Simulation summary

Calculations on rhombohedral NbLi7O6 (space group R3) (+1% (11-20) biaxial strain) with DFT-LDA yield a total energy per atom referenced to zero strain of 1.142 meV per atom and an average in-plane stress (tensile positive) of 1.957 GPa.
Calculations on trigonal Be4Cd2Se3Te3 (space group P3m1) (+0.8% (0001) biaxial strain) with GAM yield a total energy per atom referenced to zero strain of 0.650 meV per atom and an average in-plane stress (tensile positive) of 0.707 GPa.
Calculations on anti-K2NiF4-type Bi2Ca4O (+6.75% shear, axes [001] and [110]) with GGA-PBEsol yield a total energy per atom referenced to zero strain of 9.129 meV per atom and a shear stress of 1.716 GPa.
With r²SCAN, we obtain for trigonal Pt2LaSrP2 (space group P-3m1) (-2% (0001) biaxial strain) (remark: doubtful) a total energy per atom referenced to zero strain of 15.60 meV per atom.
Calculations on rhombohedral Zn4HgS2Se3 (space group R3m) ((10-10) in-plane biaxial strain of -2.4%, no out-of-plane cell relaxation) with SevenNet-l3i5 (machine-learned potential) yield a total energy per atom referenced to zero strain of 12.19 meV per atom and an average in-plane stress (tensile positive) of -3.636 GPa.
Calculations on rhombohedral AlIn6Sb7 (space group R3m) (ε = +2% along [0001], all other strain components zero) with PBEsol+D3 yield a total energy per atom referenced to zero strain of 3.578 meV per atom and a uniaxial stress (tension positive) of 1.685 GPa.
Calculations on triclinic calcium pyrovanadate (space group P-1) ((001) in-plane biaxial strain of +2%, no out-of-plane cell relaxation) with GGA-PBEsol yield a total energy per atom referenced to zero strain of 6.565 meV per atom and an average in-plane stress (tensile positive) of 3.882 GPa.
Calculations on brownmillerite-type In2Sr2O5 (+0.8% (100) biaxial strain) with GGA-PBEsol yield a total energy per atom referenced to zero strain of 0.877 meV per atom and an average in-plane stress (tensile positive) of 1.281 GPa.
Calculations on α-V2O5 (space group Pmmn) (+1.5% uniaxial strain along [010]) with r²SCAN yield a total energy per atom referenced to zero strain of 1.030 meV per atom and a uniaxial stress (tension positive) of 1.751 GPa.
With PET-OMat-S (machine-learned potential), we obtain for 1T-palladium ditelluride (ε_[0001] = -1.5%, uniaxial) a total energy per atom referenced to zero strain of 0.994 meV per atom and a uniaxial stress (tension positive) of -0.962 GPa.
With PET-OMat-S (machine-learned potential), we obtain for lithium niobate-type zinc metagermanate ((11-20) in-plane biaxial strain of -2.4%, no out-of-plane cell relaxation) a total energy per atom referenced to zero strain of 15.78 meV per atom and an average in-plane stress (tensile positive) of -11.40 GPa.
With PET-OMat-S (machine-learned potential), we obtain for Rh4CuAl5 (space group P4/mmm) (+2.4% biaxial strain in the (001) plane) a total energy per atom referenced to zero strain of 9.118 meV per atom and an average in-plane stress (tensile positive) of 4.199 GPa.